Simulation summary

r2SCAN+rVV10 run on MoTa₇ (space group Cmmm) finished: unit cell volume = 280.8 Å³, number of atoms in the cell = 16
PBE run on Ga5AlP6 (space group P3m1) finished: unit cell volume = 250.4 Å³, number of atoms in the cell = 12
HSE06 run on Li3TaO4 (space group Pmn21) finished: unit cell volume (16 atoms) = 180.3 Å³
WC run on tetragonal SrTiO3 (space group I4/mcm) finished: unit cell volume = 236.1 Å³, number of formula units Z = 4
r2SCAN run on GaIrNb₆ (space group Pm-3) finished: unit cell volume (8 atoms) = 136.8 Å³
r2SCAN run on Co4Ni7Rh (space group P-1) finished: unit cell volume = 131.0 Å³, number of formula units Z = 1, volume per atom = 10.92 Å³
EAM (force field) run on Pt₂Ni₃Co (space group P3m1) finished: unit cell volume (6 atoms) = 74.53 Å³
WC run on BiLi₂Rb (space group R3m) finished: unit cell volume (hexagonal axes, 12 atoms) = 407.2 Å³